First-principles data

At the hybrid DFT (HSE06) level, orthorhombic IrPSe [#29] shows a high-frequency dielectric constant ε∞ of 13.0, a refr. index of 3.60, a birefringence δ of 0.062, an electronic zero-frequency reflectivity R(0) of 0.320 and an optical polarizability of 9.48 Å³ per formula unit.
At the r2SCAN+U and HSE06 level, rhombohedral Sr3Fe2(SeO3)6 [#167] shows a high-frequency dielectric constant ε∞ of 3.30, an ionic contribution to the dielectric constant of 5.41, a refr. index of 1.82, a birefringence δ of 0.099, an electronic zero-frequency reflectivity R(0) of 0.084 and an optical polarizability of 45.9 Å³ per formula unit.
According to hybrid DFT (HSE06), tetragonal BaAl4Sb2O12 [#87] has a high-frequency dielectric constant ε∞ of 3.24, a refr. index of 1.80, a birefringence δ of 0.037, an electronic zero-frequency reflectivity R(0) of 0.082 and an optical polarizability of 21.9 Å³ per formula unit.
At the DFT (r2SCAN) level, Na2C3O2 [C2/c] shows a high-frequency dielectric constant ε∞ of 2.57, an ionic contribution to the dielectric constant of 2.84, a refr. index of 1.60, a birefringence δ of 0.280, an electronic zero-frequency reflectivity R(0) of 0.053 and an optical polarizability of 7.64 Å³ per formula unit.
According to HSE06, on the structure from r2SCAN+U, rhombohedral Ag4Mn3O8 (silver manganese oxide) [#155] has a high-frequency dielectric constant ε∞ of 6.79.
According to hybrid DFT (HSE06), LiYbS2 [R-3m] has a high-frequency dielectric constant ε∞ of 5.30, a refr. index of 2.30, a birefringence δ of 0.201, an electronic zero-frequency reflectivity R(0) of 0.155 and an optical polarizability of 11.1 Å³ per formula unit.
At the r2SCAN and r2SCAN+rVV10 level, rhombohedral La3YS6 (lanthanum yttrium sulfide) [#148] shows a high-frequency dielectric constant ε∞ of 5.34, an ionic contribution to the dielectric constant of 7.67, a refr. index of 2.31, a birefringence δ of 0.062, an electronic zero-frequency reflectivity R(0) of 0.157 and an optical polarizability of 40.6 Å³ per formula unit.
At the r2SCAN+U and HSE06 level, rhombohedral Ba2CaCo2O6 (barium calcium cobalt oxide) [#166] (remark: has imaginary modes) shows a high-frequency dielectric constant ε∞ of 3.79, a refr. index of 1.95, a birefringence δ of 0.236, an electronic zero-frequency reflectivity R(0) of 0.103, an optical polarizability of 21.1 Å³ per formula unit and a highest polar LO phonon frequency of 795 cm-1.
At the r2SCAN and r2SCAN+rVV10 level, orthorhombic CdZn3Se4 (cadmium zinc selenide) [#38] shows a high-frequency dielectric constant ε∞ of 6.47, an ionic contribution to the dielectric constant of 3.14, a refr. index of 2.54, a birefringence δ of 0.008, an electronic zero-frequency reflectivity R(0) of 0.190 and an optical polarizability of 29.4 Å³ per formula unit.
At the DFT (r2SCAN) level, KBPO4F [Cc] shows a high-frequency dielectric constant ε∞ of 2.24, an ionic contribution to the dielectric constant of 2.93, a refr. index of 1.50, a birefringence δ of 0.029, an electronic zero-frequency reflectivity R(0) of 0.040 and an optical polarizability of 7.21 Å³ per formula unit.
According to r2SCAN and r2SCAN+rVV10, kesterite Ag2ZnSnTe4 has a high-frequency dielectric constant ε∞ of 11.2, an ionic contribution to the dielectric constant of 2.06, a refr. index of 3.35, a birefringence δ of 0.072, an electronic zero-frequency reflectivity R(0) of 0.292 and an optical polarizability of 46.6 Å³ per formula unit.
At the DFT (r2SCAN) level, Cu2Nb8O21 [C2/m] shows a high-frequency dielectric constant ε∞ of 7.42, an ionic contribution to the dielectric constant of 24.6, a refr. index of 2.72, a birefringence δ of 0.181, an electronic zero-frequency reflectivity R(0) of 0.214 and an optical polarizability of 55.5 Å³ per formula unit.
At the hybrid DFT (HSE06) level, triclinic PdAuF5 (palladium gold fluoride) [#2] shows a high-frequency dielectric constant ε∞ of 3.45, a refr. index of 1.86, a birefringence δ of 0.329, an electronic zero-frequency reflectivity R(0) of 0.090 and an optical polarizability of 11.3 Å³ per formula unit.
At the DFT (r2SCAN) level, TiSn2O4 [P42/mbc] shows a high-frequency dielectric constant ε∞ of 6.48, a wavenumber of the lowest optical phonon at the Γ point of 39 cm-1, an ω_max(Γ) with LO–TO splitting of 653 cm-1 and an average frequency ω_avg of the polar lattice vibrations of 60 cm-1.
At the hybrid DFT (HSE06) level, rhombohedral KLuO2 (potassium lutetium oxide) [#166] shows a high-frequency dielectric constant ε∞ of 3.24, a wavenumber of the lowest optical phonon at the Γ point of 101 cm-1 and an ω_max(Γ) with LO–TO splitting of 527 cm-1.
At the DFT (r2SCAN) level, La2Zr2O7 [Cmc21] shows a high-frequency dielectric constant ε∞ of 4.41, an ionic contribution to the dielectric constant of 34.0, a refr. index of 2.10, a birefringence δ of 0.047, an electronic zero-frequency reflectivity R(0) of 0.126 and an optical polarizability of 20.7 Å³ per formula unit.